Simulation summary

[HSEsol] cesium sodium cadmium telluride CsNaCdTe₂ (space group Cccm, No. 66): unit cell volume (Z = 4) = 728.2 Å³
[LAK] SrCa2AuN (space group P4/mmm): unit cell volume = 123.9 Å³, number of formula units Z = 1, volume per atom = 24.77 Å³
[MACE-MPA-0 (machine-learned potential)] AgPtNi₂Cd₃Sn₃ (space group Pm, No. 6): unit cell volume = 200.0 Å³, number of formula units Z = 1
[r2SCAN] BiYO₂Te (space group I4mm, No. 107): unit cell volume (10 atoms) = 197.0 Å³
[r2SCAN] thallium gadolinium selenide TlGdSe₂ (space group P6₃/mmc, No. 194): unit cell volume = 237.9 Å³, number of formula units Z = 2
[HSE06] MgIn2SiO6 (space group I4/m): unit cell volume (Z = 2) = 199.8 Å³, volume per atom = 9.992 Å³
[r2SCAN] potassium lead iodide K₂PbI₄ (space group I4/mmm, No. 139): unit cell volume (Z = 2) = 652.1 Å³, volume per atom = 46.58 Å³
[PET-MAD-S 1.6 (machine-learned potential)] cesium potassium magnesium antimonide CsKMg₂Sb₂ (space group P4mm, No. 99): unit cell volume = 207.2 Å³, number of atoms in the cell = 6